First-principles data

Formula  Functional  Remark  Result
P63/mmc Ti2AlC(0001) on R-3 Mo3Te4(10-11)  r2SCAN+rVV10  -  work of interfacial separation 2.53 J/m^2; minimum interfacial distance 2.57 angstrom; Φ(Ti$_{2}$AlC) − Φ(Mo$_{3}$Te$_{4}$) -0.31 eV
CaAg(010) on an Ag2BaSnSe4(010) substrate  r2SCAN+rVV10  this method failed a lab check: work of separation  work of interfacial separation 1.19 J/m^2
F-43m ZnSe(100) on Immm K2PtS2(011)  r2SCAN+rVV10  -  work of interfacial separation 0.78 J/m^2; minimum interfacial distance 2.38 angstrom; interfacial dipole shift 2.48 eV
P2$_{1}$/m PbTi$_{3}$O$_{7}$(001) covered by P$\bar{3}$m1 Nd$_{2}$O$_{3}$(01$\bar{1}$1), lattice match 4  r2SCAN+rVV10  -  work of interfacial separation 1.93 J/m^2; minimum interfacial distance 1.88 angstrom; interfacial dipole shift -1.63 eV
P6$_{3}$/mmc VP(10$\bar{1}$0) covered by Pm$\bar{3}$m FeCo(110)  r2SCAN+rVV10  -  work of interfacial separation 3.76 J/m^2; minimum interfacial distance 2.11 angstrom; Φ(FeCo) − Φ(VP) 0.05 eV
Pmmn Ag$_{3}$Sn(021) covered by Cmcm YSi(010)  r2SCAN+rVV10  -  work of interfacial separation 1.80 J/m^2; minimum interfacial distance 2.57 angstrom; Φ(YSi) − Φ(Ag$_{3}$Sn) -1.95 eV
Fm$\bar{3}$m K$_{2}$Te(111) covered by P6$_{3}$/mmc AuSn(0001)  r2SCAN+rVV10  this method failed a lab check: work of separation  work of interfacial separation 0.311 J/m^2
Fd$\bar{3}$m ZrW$_{2}$(111) covered by P6$_{3}$/mmc Zr(0001)  r2SCAN+rVV10  -  work of interfacial separation 6.20 J/m^2; minimum interfacial distance 2.92 angstrom; Φ(Zr) − Φ(ZrW$_{2}$) -0.753 eV
Pna21 ZnGeN2(010) on Fm-3m Mg2Ge(111)  r2SCAN+rVV10  -  work of interfacial separation 1.58 J/m^2; minimum interfacial distance 1.98 angstrom; interfacial dipole shift 1.60 eV
Pnma Sr$_{3}$GeO(100) covered by P6$_{3}$/mmc Re(0001)  r2SCAN+rVV10  this method failed a lab check: work of separation  work of interfacial separation 1.61 J/m^2
Fdd2 TiP$_{2}$S$_{6}$(110) covered by P4/nmm InBi(001)  r2SCAN+rVV10  this method failed a lab check: work of separation  work of interfacial separation 0.20 J/m^2
P6$_{3}$/mmc MoSe$_{2}$(0001) covered by P$\bar{3}$m1 Sm$_{2}$O$_{2}$S(0001)  r2SCAN+rVV10  -  work of interfacial separation 0.366 J/m^2; minimum interfacial distance 3.10 angstrom; interfacial dipole shift -0.105 eV